DFT results

Within r²SCAN+rVV10, amorphous B0.61H0.31N0.08 (density 1.175 g/cm³) (remark: a learned potential made the glass; this method failed its lab check; its conductivities tend to be low) is found to have an Allen–Feldman thermal conductivity κAF at 300 K of 0.354 W/m·K and a thermal diffusivity at 300 K of 0.234 mm²/s.